DFT results

Task: estimate the r2SCAN+U shifted to the HSE06 gap result for Cs2LiCeBr6 (space group Fm-3m, No. 225).
Answer: direct absorption onset at α = 10 μm⁻¹ 7.09 eV, direct contribution to the absorption coefficient at 589 nm 0.00 per μm and η_max of an ideal 0.5 μm thick solar cell (direct transitions only) 0.0 %

Q: What does r2SCAN shifted to the HSE06 gap give for Ac2AlRhO6 (space group Fm-3m, No. 225)?
A: The direct absorption onset at α = 10 μm⁻¹ is 5.76 eV, the direct contribution to the absorption coefficient at 589 nm is 0.00 per μm and the η_max of an ideal 0.5 μm thick solar cell (direct transitions only) is 0.3 %.

Task: estimate the r2SCAN+rVV10 shifted to the HSE06 gap result for Rb3AsS4 (space group I-43m).
Answer: direct absorption onset at α = 10 μm⁻¹ 4.00 eV, direct contribution to the absorption coefficient at 589 nm 0.00 per μm and η_max of an ideal 0.5 μm thick solar cell (direct transitions only) 0.4 %

Q: What does r2SCAN+U shifted to the HSE06 gap give for BaLaCrTiO6 (space group F-43m, No. 216)?
A: The direct absorption onset at α = 10 μm⁻¹ is 4.16 eV, the direct contribution to the absorption coefficient at 589 nm is 0.00 per μm and the η_max of an ideal 0.5 μm thick solar cell (direct transitions only) is 0.1 %.